[HSE06 hybrid DFT] cubic LuAlO3 (Ia-3): unit cell volume = 1803 Å³, number of atoms in the cell = 160, volume per atom = 11.27 Å³
[DFT-LDA] tetragonal MgRuSi (P4/nmm): unit cell volume (Z = 2) = 96.48 Å³
[r2SCAN meta-GGA] tetragonal Be2TeSe (I-42d): unit cell volume = 316.6 Å³, number of atoms in the cell = 16
[r²SCAN+D3(BJ)] trigonal SnCl2O3S2 (P3121): unit cell volume = 469.5 Å³, number of atoms in the cell = 24, volume per atom = 19.56 Å³
[r2SCAN meta-GGA] inverse Heusler Fe2CoSi (F-43m): unit cell volume = 172.0 Å³, number of formula units Z = 4
[r²SCAN+rVV10] tetragonal KTlBr4 (I41/a): unit cell volume = 834.2 Å³, number of formula units Z = 4
[PET-OMat-S+D3(BJ) (machine-learned potential)] hexagonal InTe (P-6m2): unit cell volume (8 atoms) = 281.7 Å³
[DFT-LDA] hexagonal ZrN (P63/mmc): unit cell volume = 46.61 Å³, number of formula units Z = 2
[r2SCAN meta-GGA] orthorhombic RbPdRhF6 (Imma): unit cell volume (36 atoms) = 589.0 Å³
[DFT (PBE)] hcp Sc (P63/mmc): unit cell volume = 49.12 Å³, number of atoms in the cell = 2
[r2SCAN meta-GGA] tetragonal Fe2RuZn3 (P4/mmm): unit cell volume = 78.02 Å³, number of formula units Z = 1
[HSE06 hybrid DFT] trigonal NiAuSn2 (P-3m1): unit cell volume = 77.67 Å³, number of formula units Z = 1
[MS0] hexagonal ScAuO2 (P63/mmc): unit cell volume (8 atoms) = 111.7 Å³
[DFT (PBEsol)] orthorhombic WSi3O8 (Immm): unit cell volume (Z = 2) = 210.5 Å³
[DFT (PBEsol)] hexagonal TbCuGe (P63mc): unit cell volume (Z = 2) = 110.2 Å³
[r²SCAN+rVV10] olivine-type Li2ZnCl4: unit cell volume (28 atoms) = 555.8 Å³
[PET-OMat-S (machine-learned potential)] rhombohedral In3GaSbAs3 (R3m): unit cell volume (hexagonal axes) = 713.8 Å³, number of atoms in the cell = 24
[optB88-vdW] baddeleyite-type TiO2 (P21/c): unit cell volume = 118.1 Å³, number of formula units Z = 4
[r2SCAN meta-GGA] orthorhombic Ti2Sn3 (Cmce): unit cell volume (Z = 8) = 837.6 Å³
[PET-OMAD-S (machine-learned potential)] Hf2Se3 (P21/m): unit cell volume (Z = 2) = 219.3 Å³
[PET-MAD-S 1.6 (machine-learned potential)] orthorhombic SnWO5 (Pmn21): unit cell volume (14 atoms) = 195.6 Å³
[SevenNet-l3i5 (machine-learned potential)] orthorhombic YSc4Hf (Amm2): unit cell volume (Z = 2) = 303.3 Å³, volume per atom = 25.28 Å³
[DFT (PBE)] MoNbSi (P3m1): unit cell volume = 50.23 Å³, number of atoms in the cell = 3, volume per atom = 16.74 Å³
[TM] trigonal Rb2LiIrBr6 (P-3m1): unit cell volume = 287.0 Å³, number of atoms in the cell = 10
[MACE-MPA-0 (machine-learned potential)] orthorhombic CrMoN2 (Pmma) (remark: doubtful: the cells may differ in a second way, such as a distortion that only some of them made, so their differences needn't come from the stated change): unit cell volume (Z = 2) = 73.21 Å³
[r2SCAN meta-GGA] rhombohedral Sr2Ag17 (R-3m): unit cell volume (hexagonal axes, Z = 3) = 1142 Å³, volume per atom = 20.03 Å³
[r2SCAN meta-GGA] CsHf2Sb2O (P4/mmm): unit cell volume = 170.6 Å³, number of formula units Z = 1
[MACE-MPA-0 (machine-learned potential)] orthorhombic NbVO4 (Cmmm): unit cell volume = 139.7 Å³, number of formula units Z = 2, volume per atom = 11.64 Å³
[PET-OMat-S (machine-learned potential)] TiCrAlC (P63mc): unit cell volume (8 atoms) = 99.68 Å³
[SevenNet-l3i5 (machine-learned potential)] tetragonal PbClBr (P4/nmm): unit cell volume (6 atoms) = 191.4 Å³, volume per atom = 31.90 Å³
[PET-MAD-S 1.6 (machine-learned potential)] tetragonal WMo4 (I4/m): unit cell volume = 158.6 Å³, number of formula units Z = 2
[HSE06 hybrid DFT] orthorhombic RuPt2 (Immm): unit cell volume = 86.75 Å³, number of formula units Z = 2, volume per atom = 14.46 Å³